Simulation summary

| formula | space group | case | theory | result |
|---|---|---|---|---|
| cubic V₆AlGe | Pm3̄ | - | PBEsol+DMFT | largest lasting moment of a d shell in the paramagnet 0.387 μB; largest instantaneous moment of a d shell 1.915 μB |
| hexagonal TaVB₄ | P6/mmm | 1:1 superlattice | PBEsol+DMFT | largest lasting moment of a d shell in the paramagnet 0.222 μB; largest instantaneous moment of a d shell 1.795 μB; mass enhancement of the quasiparticles 1.173 |